DFT results

GaAlO3 [R-3], ion: Cu, by: interstitial, directions: 1 by a search for hops corrected in HSE06 (with a learned potential, which alone relaxed some or all structures) -> HSE06 migration barrier of interstitial Cu along the lowest-energy path 1.40 eV
hexagonal perovskite Ta4Ba5O15, ion: Cu, by: interstitial, directions: 1 by a search for hops corrected in HSE06 (with a learned potential, which alone relaxed some or all structures) -> HSE06 migration barrier of interstitial Cu along the lowest-energy path 1.391 eV